| Formula | Space group | Case | Theory | Vacuum work function [eV] |
|---|---|---|---|---|
| Zr$_{2}$Pd$_{2}$AlSb(110) surface | I$\bar{4}$2d | 6.6 Å slab | PBEsol | 3.94 |